[r2SCAN+rVV10] Bi₃Y₆SbTe₂ [C2/m]: average atomic basin volume of yttrium from Bader analysis = 17.3 Å^3, average atomic basin volume of bismuth from Bader analysis = 43.8 Å^3, average atomic basin volume of antimony from Bader analysis = 43.0 Å^3, average atomic basin volume of tellurium from Bader analysis = 42.0 Å^3
[DFT-r2SCAN] ZnIr₅Mg₆ [Cmmm]: average atomic basin volume of magnesium from Bader analysis = 4.9 Å^3, average atomic basin volume of iridium from Bader analysis = 26.4 Å^3, average atomic basin volume of zinc from Bader analysis = 17.8 Å^3